First-principles data

crystal, space group, case, functional, remark, result
AmO6Ra2Yb, Fm-3m, -, DFT (r2SCAN), -, distance to the convex hull 0.0 meV atom⁻¹; cohesive energy (E_coh) 5.47 eV/atom; theoretical density 9.75 g cm⁻³
apatite-type Ba2FLa3O12Si3, -, -, DFT (r2SCAN), -, C11 177 GPa; C12 82.6 GPa; C13 68.1 GPa; C33 177 GPa; C44 47.3 GPa
Ga4MnO8, C2/m, -, r²SCAN+U, -, mean Bader basin volume V_Bader of Mn 6.8 Å3; mean Bader basin volume V_Bader of Ga 7.7 Å3; mean Bader basin volume V_Bader of O 12.9 Å3
C8H24Cu5N34, P-1, -, r²SCAN+rVV10, -, average net Bader charge per Cu atom 1.10 e; average net Bader charge per C atom 0.29 e; average net Bader charge per N atom -0.32 e; average net Bader charge per H atom 0.12 e
ZrTi4Ga2, Cmmm, -, DFT (r2SCAN), "The state that began with all its spins parallel has lost its moments, and lies 21 meV per spin above this order in r2SCAN, which is far less than parallel spins do in the model. So its spins don't follow the model, and none of these values can be relied on", antiferromagnetic transition temperature 249 K; molecular-field ordering temperature 397 K; magnon bandwidth 430 meV; maximum magnon velocity 53 km s⁻¹; smallest spin wave velocity 41 km s⁻¹
O2Ti-II, Pbcn, substitutional vanadium on the Ti site, the study of a defect in HSE06 (with r²SCAN's lattice and size correction), -, donor level below the CBM (HSE06) 2.17 eV; defect acceptor ionization energy EA − EV calculated with HSE06 2.63 eV; HSE06-calculated depth ΔE of the deepest defect level from the closer of Ec and Ev 2.04 eV
MgHfS2, P63/mmc, (20-21) surface, DFT (r2SCAN), may be polar, surface energy 1.0 J m-2
C12H9Br2IN2Zn, P-1, -, r²SCAN+rVV10, -, ΔE(VB1–VB2) 0.14 eV
BaO3Si, P2_12_12_1, Al_Si defect, the study of a defect in DD-RSH-CAM (with r²SCAN's lattice and size correction), -, "depth of the defect donor level below the conduction band edge (DD-RSH-CAM functional) 6.06 eV; EA − E_VBM of the defect (DD-RSH-CAM) 3.08 eV; min(ET − EV, EC − ET) for the deepest defect level in DD-RSH-CAM 3.08 eV"
Pb5STe4, R-3m, -, DFT (r2SCAN), without LO-TO splitting, ω_max(Γ) 184 cm-1
Ba3GeO5, R3m, -, DFT (r2SCAN), -, effective mass of conduction electrons within the a–b plane 0.43 m_e; conduction-band effective mass along c 0.46 m_e
Pd2Pt3In2, C2/m, -, DFT (r2SCAN), -, colour parameter L* 80; a* coordinate in CIELAB color space 1; colour coordinate b* 4; C* 4
orthorhombic Co2Si(100)/cubic C(100) Schottky contact, -, -, r²SCAN+rVV10 with HSE06 band edges, this method failed a lab check: a barrier's change between two metals on one substrate, Schottky barrier Φn 4.40 eV; Schottky barrier Φp 0.90 eV
TiV5(1-11), P-1, -, DFT (PBEsol), -, surface energy 2.5 J m-2
La2LiO6Tc, P2_1/c, -, DFT (r2SCAN), -, total magnetic moment per atom 0.2 μB/atom
Rb2AgCuCl4, Fddd, -, r²SCAN + spin-orbit coupling, -, VB spin splitting 0.00 meV; spin-splitting parameter α of the valence band 0.00 eV Å; spin-splitting energy ΔE (CB) 0.00 meV; spin-splitting strength α in the conduction band 0.00 eV Å
At2MnO6, P2_1, -, r²SCAN+U shifted to the HSE06 gap, -, refractive index n along [010] at λ = 589 nm 2.33; refractive index na at 589 nm 2.57; refractive index along the c axis at 589 nm 2.61
Pd2Ta5, I4/mmm, +3.6% axial strain along [100] at fixed cross-section, DFT (r2SCAN), -, ⟨dNN⟩ 2.806 angstrom; shortest Ta nearest-neighbour distance 2.748 angstrom; longest Ta bond length in the first coordination shell 3.404 angstrom
Ga2Ni9Ta, P4/mmm, -, DFT (r2SCAN), -, average volume per atom 11 Å³/atom
ordered Sn0.4Ge0.6, Cm, "As_Sn defect (site 1 of 4), site fraction 1/12", DFT (r2SCAN), -, substitution energy E_sub 0.5 eV
GePt3Sr2, R-3m, -, DFT (r2SCAN), -, Ge quadrupolar coupling constant CQ (absolute value) 18.6 MHz; maximum germanium nuclear quadrupole resonance (NQR) frequency 3.11 MHz
GaScZn4, P6/mmm, -, DFT (r2SCAN), -, calculated energy gap 0.0 eV
Mg8PtSn2, Immm, -, DFT (r2SCAN), -, average volume per atom 21 Å³/atom
C11H15N3O5, P-1, -, r²SCAN+rVV10, -, C44 5.6 GPa; C55 7.1 GPa; C66 5.0 GPa; C14 1.1 GPa; C15 -2.9 GPa; C16 -1.7 GPa